BaIn₂As₂ (P6₃/mmc) / r2SCAN+rVV10 / magnitude of e²qQ/h at the In site 189 MHz / highest In NQR frequency 31.5 MHz / Vzz at the As nucleus -8.36 ×10²¹ V/m² / As-site field-gradient asymmetry parameter 0.00 / magnitude of e²qQ/h at the As site 62.9 MHz / highest As NQR frequency 31.5 MHz